ordered Rb0.75K0.25I (space group Cmmm, #65) / MACE-MPA-0 (machine-learned potential) / conventional cell volume: 804.8 Å³ / number of atoms in the cell: 16
Ga3Ir3MoTi2 (space group R-3c, #167) / PBE / unit-cell volume (hexagonal axes): 805.7 Å³ / number of formula units Z: 6
Ni37B36 (space group C2) / r2SCAN / unit cell volume (Z = 2): 1174 Å³
Ga3YN4 (space group I-42m, #121) / r²SCAN+rVV10 / unit-cell volume (16 atoms): 204.3 Å³
CsAlSiO4 (space group P63) / SevenNet-l3i5 (machine-learned potential) / unit cell volume (14 atoms): 232.5 Å³ / volume per atom: 16.61 Å³
Zn2SeS (space group P-4m2, #115) / PBE / cell volume: 87.35 Å³ / number of formula units Z: 1
AlPtLi2 (space group F-43m, #216) / r2SCAN / unit cell volume: 217.3 Å³ / number of formula units Z: 4 / volume per atom: 13.58 Å³
WSSe (space group P-3m1) / LDA / cell volume (Z = 2): 111.4 Å³
CaSn5 (space group P6/mmm) / r2SCAN / unit cell volume: 163.6 Å³ / number of formula units Z: 1 / volume per atom: 27.26 Å³
MnNpO4 (space group Cmmm) / r²SCAN+U / conventional cell volume: 153.2 Å³ / number of formula units Z: 2 / volume per atom: 12.77 Å³
ZrV5Cr2 (space group I4/mmm) / HSE06 / unit cell volume: 216.2 Å³ / number of formula units Z: 2
NaLi2ICl6 (space group P1) / r²SCAN+rVV10 / conventional cell volume: 253.6 Å³ / number of formula units Z: 1